compound; symmetry; functional; remark; net magnetic moment [μB/formula unit]
RuNi2Ga; No. 123; HISS; "doubtful; another spin order may be lower"; 3.03
CrSbSe3; No. 62; r2SCAN+rVV10; -; 3.0